Calculated properties

With hybrid DFT (HSE06), we obtain for K6AuBr5 in C2/m a calculated band gap of 4.63 eV.